Simulation summary

Task: estimate the r2SCAN with HSE06 band edges result for Al at the Si position (Al_Si) in Ba2ZnSi2O7 (space group C2/c, No. 15) (growth conditions giving the lowest defect formation energy) (remark: further charges may be stable).
Answer: formation energy in the +1 charge state with the Fermi level at the valence band maximum 1.94 eV, formation energy in the 0 charge state with the Fermi level at the valence band maximum 1.68 eV and formation energy in the -1 charge state with the Fermi level at the valence band maximum 3.28 eV

Q: What does r2SCAN with HSE06 band edges give for S at the O position (S_O) in In2O(PO4) (space group P-1, No. 2) (Wyckoff position 2i (0.26, 0.99, 0.04), at the chemical potential limit that most favours the defect)?
A: The formation energy in the +2 charge state with the Fermi level at the valence band maximum is -0.46 eV, the formation energy in the +1 charge state with the Fermi level at the valence band maximum is 0.26 eV and the formation energy in the 0 charge state with the Fermi level at the valence band maximum is 1.34 eV.

Task: estimate the r2SCAN with HSE06 band edges result for N at the O position (N_O) in Hg6Si2O7 (space group C2/m, No. 12) (4i site at (0.19, 0, 0.88), in equilibrium with the host's decomposition products).
Answer: formation energy in the 0 charge state with the Fermi level at the valence band maximum 4.35 eV and formation energy in the -1 charge state with the Fermi level at the valence band maximum 5.27 eV

Task: estimate the r2SCAN with HSE06 band edges result for Sn on Bi's site in Bi3TaO7 (space group P-1) (site 2i at 0.27 0.54 0.87, in the growth that favours it most).
Answer: formation energy in the 0 charge state with the Fermi level at the valence band maximum 2.18 eV and formation energy in the -1 charge state with the Fermi level at the valence band maximum 3.30 eV

Q: What does r2SCAN with HSE06 band edges give for C at the P position (C_P) in Ga5P3Se3 (space group Pmm2, No. 25) (growth environment most conducive to this defect, lattice site 1c (0.5, 0, 0.75))?
A: The formation energy in the 0 charge state with the Fermi level at the valence band maximum is 2.08 eV and the formation energy in the -1 charge state with the Fermi level at the valence band maximum is 2.17 eV.

Q: What does r2SCAN with HSE06 band edges give for Hf on the Ca site (Hf_Ca) in Sr3CaHf4O12 (space group Pm, No. 6) (growth conditions giving the lowest defect formation energy)?
A: The formation energy in the +2 charge state with the Fermi level at the valence band maximum is -7.65 eV, the formation energy in the +1 charge state with the Fermi level at the valence band maximum is -2.46 eV, the formation energy in the 0 charge state with the Fermi level at the valence band maximum is 3.05 eV, the formation energy in the -1 charge state with the Fermi level at the valence band maximum is 8.66 eV, the formation energy in the -2 charge state with the Fermi level at the valence band maximum is 14.48 eV and the formation energy in the -3 charge state with the Fermi level at the valence band maximum is 20.54 eV.

Task: estimate the r2SCAN with HSE06 band edges result for Pm at the Mg position (Pm_Mg) in Mg2Si2AsP3 (space group C2, No. 5) (growth conditions giving the lowest defect formation energy).
Answer: formation energy in the +1 charge state with the Fermi level at the valence band maximum 0.80 eV, formation energy in the 0 charge state with the Fermi level at the valence band maximum 2.68 eV and formation energy in the -1 charge state with the Fermi level at the valence band maximum 5.15 eV

Q: What does r2SCAN+rVV10 with HSE06 band edges give for Ce on Al's site in Al2SiTe (space group I-42d) (in the growth that favours it most)?
A: The formation energy in the +2 charge state with the Fermi level at the valence band maximum is 2.42 eV, the formation energy in the +1 charge state with the Fermi level at the valence band maximum is 2.64 eV, the formation energy in the 0 charge state with the Fermi level at the valence band maximum is 3.20 eV, the formation energy in the -1 charge state with the Fermi level at the valence band maximum is 4.85 eV and the formation energy in the -2 charge state with the Fermi level at the valence band maximum is 6.72 eV.

Task: estimate the r2SCAN with HSE06 band edges result for a Ta interstitial (Ta_i) in M'-YTaO4 (space group P2/c, No. 13) (growth conditions giving the lowest defect formation energy).
Answer: formation energy in the +5 charge state with the Fermi level at the valence band maximum -11.90 eV, formation energy in the +4 charge state with the Fermi level at the valence band maximum -9.29 eV, formation energy in the +3 charge state with the Fermi level at the valence band maximum -6.33 eV, formation energy in the +2 charge state with the Fermi level at the valence band maximum -3.15 eV and formation energy in the 0 charge state with the Fermi level at the valence band maximum 4.88 eV

Task: estimate the r2SCAN with HSE06 band edges result for a H interstitial (H_i) in BaGa2Ge2O8 (space group P21/c, No. 14) (growth conditions giving the lowest defect formation energy).
Answer: formation energy in the +1 charge state with the Fermi level at the valence band maximum -2.42 eV and formation energy in the -1 charge state with the Fermi level at the valence band maximum 6.14 eV

Q: What does r2SCAN+rVV10 with HSE06 band edges give for a Se-site vacancy (V_Se) in BiSe2 (space group C2/m, No. 12) (Wyckoff position 4i (0.42, 0, 0.04), at the chemical potential limit that most favours the defect)?
A: The formation energy in the 0 charge state with the Fermi level at the valence band maximum is 0.82 eV.

Task: estimate the r2SCAN with HSE06 band edges result for a H interstitial (H_i) in SrAl4O7 (space group C2/c, No. 15) (growth conditions giving the lowest defect formation energy).
Answer: formation energy in the +1 charge state with the Fermi level at the valence band maximum -1.66 eV, formation energy in the 0 charge state with the Fermi level at the valence band maximum 3.02 eV and formation energy in the -1 charge state with the Fermi level at the valence band maximum 6.05 eV